DFT results

Within DFT-r2SCAN, Y2CuAu3 in P4mm is found to have a convex hull distance ΔE_hull of 55 meV atom⁻¹, a cohesive energy per atom of 4.46 eV per atom, a DOS at EF of 0.36 per eV per atom, a bare linear specific-heat coefficient γb of 5.10 mJ/(mol K²), a D_calc of 11.43 g/cm^3 and a formation enthalpy with spin-orbit coupling of -0.742 eV per atom.
Within PBEsol+DMFT, the (110) surface plane of CrRuIrGa in F-43m (4.2-Å-thick slab) (remark: not the ground state) is found to have an electronic heat capacity coefficient of 13.552 mJ/(mol K²).